- Zr₂PdN in Cmcm, No. 63: DFT-r2SCAN E_above_hull 46 meV atom⁻¹, cohesion energy 6.35 eV atom⁻¹, electronic density of states at the Fermi level N(E_F) 0.83 per eV per atom, bare electronic specific heat coefficient γ 7.84 mJ/(mol K²), crystallographic density D_x 8.13 g/cm³
- Ti4CSb2 in Pbam: DFT-r2SCAN E_above_hull 53 meV atom⁻¹, cohesion energy 5.16 eV atom⁻¹, electronic density of states at the Fermi level N(E_F) 0.68 per eV per atom, bare electronic specific heat coefficient γ 11.27 mJ/(mol K²), crystallographic density D_x 6.16 g/cm³, spin-orbit-corrected formation energy per atom -0.665 eV atom⁻¹
- Cs₂RbNiCl₆ in Fm-3m, No. 225: r2SCAN+U+rVV10 E_above_hull 95 meV atom⁻¹, electronic density of states at the Fermi level N(E_F) 0.57 per eV per atom, bare electronic specific heat coefficient γ 13.4 mJ/(mol K²), crystallographic density D_x 3.40 g/cm³
- BaNi3P3 in Pm-3n: DFT-r2SCAN E_above_hull 82 meV atom⁻¹, cohesion energy 4.46 eV atom⁻¹, electronic density of states at the Fermi level N(E_F) 0.68 per eV per atom, bare electronic specific heat coefficient γ 11.13 mJ/(mol K²), crystallographic density D_x 5.56 g/cm³
- La₄CuZn₃ in P4/mmm, No. 123: DFT-r2SCAN E_above_hull 14 meV atom⁻¹, cohesion energy 3.28 eV atom⁻¹, electronic density of states at the Fermi level N(E_F) 0.96 per eV per atom, bare electronic specific heat coefficient γ 18.08 mJ/(mol K²), crystallographic density D_x 6.53 g/cm³
- YZnSi in P6₃/mmc, No. 194: DFT-r2SCAN E_above_hull 0.0 meV atom⁻¹, cohesion energy 4.15 eV atom⁻¹, electronic density of states at the Fermi level N(E_F) 0.39 per eV per atom, bare electronic specific heat coefficient γ 2.73 mJ/(mol K²), crystallographic density D_x 5.17 g/cm³
- Mg₅TiAu₆ in Immm, No. 71: DFT-r2SCAN E_above_hull 22 meV atom⁻¹, cohesion energy 3.38 eV atom⁻¹, electronic density of states at the Fermi level N(E_F) 0.42 per eV per atom, bare electronic specific heat coefficient γ 11.8 mJ/(mol K²), crystallographic density D_x 10.7 g/cm³, spin-orbit-corrected formation energy per atom -0.582 eV atom⁻¹
- Ca₂LaSnN in P4/mmm, No. 123: DFT-r2SCAN E_above_hull 0.0 meV atom⁻¹, cohesion energy 4.39 eV atom⁻¹, electronic density of states at the Fermi level N(E_F) 0.02 per eV per atom, bare electronic specific heat coefficient γ 0.30 mJ/(mol K²), crystallographic density D_x 4.77 g/cm³, spin-orbit-corrected formation energy per atom -1.158 eV atom⁻¹
- Pd2PtZn4 in Cmmm: DFT-r2SCAN E_above_hull 55 meV atom⁻¹, cohesion energy 3.33 eV atom⁻¹, electronic density of states at the Fermi level N(E_F) 0.28 per eV per atom, bare electronic specific heat coefficient γ 4.62 mJ/(mol K²), crystallographic density D_x 10.39 g/cm³, spin-orbit-corrected formation energy per atom -0.492 eV atom⁻¹
- La₃Ir₄Al₇ in C2/m, No. 12: DFT-r2SCAN E_above_hull 79 meV atom⁻¹, cohesion energy 5.50 eV atom⁻¹, electronic density of states at the Fermi level N(E_F) 0.49 per eV per atom, bare electronic specific heat coefficient γ 16.2 mJ/(mol K²), crystallographic density D_x 8.48 g/cm³, spin-orbit-corrected formation energy per atom -0.814 eV atom⁻¹
- HfPd₉Sb₂ in P4/mmm, No. 123: DFT-r2SCAN E_above_hull 46 meV atom⁻¹, cohesion energy 4.56 eV atom⁻¹, electronic density of states at the Fermi level N(E_F) 0.53 per eV per atom, bare electronic specific heat coefficient γ 14.9 mJ/(mol K²), crystallographic density D_x 11.86 g/cm³, spin-orbit-corrected formation energy per atom -0.529 eV atom⁻¹
- Pr₇SiBr₁₂ in R-3, No. 148: r2SCAN+rVV10 E_above_hull 19 meV atom⁻¹, electronic density of states at the Fermi level N(E_F) 0.40 per eV per atom, bare electronic specific heat coefficient γ 18.8 mJ/(mol K²), crystallographic density D_x 4.91 g/cm³
- WMnIr₆ in P-6m2, No. 187: DFT-r2SCAN E_above_hull 0.0 meV atom⁻¹, cohesion energy 7.05 eV atom⁻¹, electronic density of states at the Fermi level N(E_F) 0.53 per eV per atom, bare electronic specific heat coefficient γ 9.92 mJ/(mol K²), crystallographic density D_x 20.31 g/cm³, spin-orbit-corrected formation energy per atom -0.306 eV atom⁻¹
- La₆Mg₂CoRu in Fm-3m, No. 225: DFT-r2SCAN E_above_hull 64 meV atom⁻¹, cohesion energy 3.92 eV atom⁻¹, electronic density of states at the Fermi level N(E_F) 1.11 per eV per atom, bare electronic specific heat coefficient γ 26.1 mJ/(mol K²), crystallographic density D_x 5.33 g/cm³
- In₂GaBi in P4/mmm, No. 123: r2SCAN+rVV10 E_above_hull 117 meV atom⁻¹, cohesion energy 2.62 eV atom⁻¹, electronic density of states at the Fermi level N(E_F) 0.42 per eV per atom, bare electronic specific heat coefficient γ 4.00 mJ/(mol K²), crystallographic density D_x 8.34 g/cm³, spin-orbit-corrected formation energy per atom 0.096 eV atom⁻¹
- CrNiRh₆ in P4/mmm, No. 123: DFT-r2SCAN E_above_hull 9 meV atom⁻¹, cohesion energy 5.17 eV atom⁻¹, electronic density of states at the Fermi level N(E_F) 0.92 per eV per atom, bare electronic specific heat coefficient γ 17.36 mJ/(mol K²), crystallographic density D_x 11.35 g/cm³
- Ba3Au4Ge4 in Immm: DFT-r2SCAN E_above_hull 21 meV atom⁻¹, cohesion energy 3.85 eV atom⁻¹, electronic density of states at the Fermi level N(E_F) 0.50 per eV per atom, bare electronic specific heat coefficient γ 13.0 mJ/(mol K²), crystallographic density D_x 8.78 g/cm³, spin-orbit-corrected formation energy per atom -0.651 eV atom⁻¹
- Pd₃CuSb₈ in R-3, No. 148: DFT-r2SCAN E_above_hull 32 meV atom⁻¹, cohesion energy 3.27 eV atom⁻¹, electronic density of states at the Fermi level N(E_F) 0.34 per eV per atom, bare electronic specific heat coefficient γ 9.7 mJ/(mol K²), crystallographic density D_x 8.17 g/cm³, spin-orbit-corrected formation energy per atom -0.223 eV atom⁻¹
- Nb₂Fe₃Pt in P6₃/mmc, No. 194: DFT-r2SCAN E_above_hull 74 meV atom⁻¹, cohesion energy 5.62 eV atom⁻¹, electronic density of states at the Fermi level N(E_F) 1.11 per eV per atom, bare electronic specific heat coefficient γ 15.66 mJ/(mol K²), crystallographic density D_x 10.5 g/cm³, spin-orbit-corrected formation energy per atom -0.202 eV atom⁻¹
- Y2TiRh4P3 in P-4m2: DFT-r2SCAN E_above_hull 59 meV atom⁻¹, cohesion energy 5.69 eV atom⁻¹, electronic density of states at the Fermi level N(E_F) 0.51 per eV per atom, bare electronic specific heat coefficient γ 12.0 mJ/(mol K²), crystallographic density D_x 7.46 g/cm³
- MnPtCu₄ in C2/m, No. 12: DFT-r2SCAN E_above_hull 95 meV atom⁻¹, cohesion energy 4.24 eV atom⁻¹, electronic density of states at the Fermi level N(E_F) 0.34 per eV per atom, bare electronic specific heat coefficient γ 4.80 mJ/(mol K²), crystallographic density D_x 10.97 g/cm³, spin-orbit-corrected formation energy per atom -0.151 eV atom⁻¹
- ScAg2Zn6 in Immm: DFT-r2SCAN E_above_hull 86 meV atom⁻¹, cohesion energy 2.18 eV atom⁻¹, electronic density of states at the Fermi level N(E_F) 0.36 per eV per atom, bare electronic specific heat coefficient γ 7.74 mJ/(mol K²), crystallographic density D_x 7.45 g/cm³
- Li₂AgGe in R-3m, No. 166: DFT-r2SCAN E_above_hull 0.0 meV atom⁻¹, cohesion energy 2.80 eV atom⁻¹, electronic density of states at the Fermi level N(E_F) 0.14 per eV per atom, bare electronic specific heat coefficient γ 1.32 mJ/(mol K²), crystallographic density D_x 5.31 g/cm³
- TaNbSi₂As₂ in P4mm, No. 99: DFT-r2SCAN E_above_hull 0.0 meV atom⁻¹, cohesion energy 5.51 eV atom⁻¹, electronic density of states at the Fermi level N(E_F) 0.22 per eV per atom, bare electronic specific heat coefficient γ 3.06 mJ/(mol K²), crystallographic density D_x 8.23 g/cm³, spin-orbit-corrected formation energy per atom -0.595 eV atom⁻¹
- NiPtGa in Pnma: DFT-r2SCAN E_above_hull 18 meV atom⁻¹, cohesion energy 4.87 eV atom⁻¹, electronic density of states at the Fermi level N(E_F) 0.48 per eV per atom, bare electronic specific heat coefficient γ 3.42 mJ/(mol K²), crystallographic density D_x 13.54 g/cm³, spin-orbit-corrected formation energy per atom -0.461 eV atom⁻¹
- Li₄PaS₅ in I4/m, No. 87: DFT-r2SCAN E_above_hull 102 meV atom⁻¹, cohesion energy 4.23 eV atom⁻¹, electronic density of states at the Fermi level N(E_F) 0.41 per eV per atom, bare electronic specific heat coefficient γ 9.7 mJ/(mol K²), crystallographic density D_x 3.73 g/cm³, spin-orbit-corrected formation energy per atom -1.487 eV atom⁻¹
- Sb₈S₃ in R-3m, No. 166: r2SCAN+rVV10 E_above_hull 59 meV atom⁻¹, cohesion energy 2.96 eV atom⁻¹, electronic density of states at the Fermi level N(E_F) 0.05 per eV per atom, bare electronic specific heat coefficient γ 1.4 mJ/(mol K²), crystallographic density D_x 5.80 g/cm³, spin-orbit-corrected formation energy per atom -0.082 eV atom⁻¹
- Y₂MgPt₃Si₄ in P-4m2, No. 115: DFT-r2SCAN E_above_hull 15 meV atom⁻¹, cohesion energy 5.61 eV atom⁻¹, electronic density of states at the Fermi level N(E_F) 0.27 per eV per atom, bare electronic specific heat coefficient γ 6.3 mJ/(mol K²), crystallographic density D_x 8.49 g/cm³, spin-orbit-corrected formation energy per atom -1.034 eV atom⁻¹
- YNi₂ in Fd-3m, No. 227: DFT-r2SCAN E_above_hull 5 meV atom⁻¹, cohesion energy 4.84 eV atom⁻¹, electronic density of states at the Fermi level N(E_F) 0.39 per eV per atom, bare electronic specific heat coefficient γ 2.76 mJ/(mol K²), crystallographic density D_x 7.59 g/cm³
- SnVSe2 in P63/mmc: DFT-r2SCAN E_above_hull 134 meV atom⁻¹, cohesion energy 3.88 eV atom⁻¹, electronic density of states at the Fermi level N(E_F) 0.42 per eV per atom, bare electronic specific heat coefficient γ 3.92 mJ/(mol K²), crystallographic density D_x 6.02 g/cm³, spin-orbit-corrected formation energy per atom -0.625 eV atom⁻¹
- V4WRh in C2/m: DFT-r2SCAN E_above_hull 15 meV atom⁻¹, cohesion energy 5.61 eV atom⁻¹, electronic density of states at the Fermi level N(E_F) 0.57 per eV per atom, bare electronic specific heat coefficient γ 8.10 mJ/(mol K²), crystallographic density D_x 9.95 g/cm³, spin-orbit-corrected formation energy per atom -0.252 eV atom⁻¹
- K₂FeIrO₆ in Fm-3m, No. 225: r2SCAN+U E_above_hull 40 meV atom⁻¹, electronic density of states at the Fermi level N(E_F) 0.42 per eV per atom, bare electronic specific heat coefficient γ 9.9 mJ/(mol K²), crystallographic density D_x 5.84 g/cm³, spin-orbit-corrected formation energy per atom -1.362 eV atom⁻¹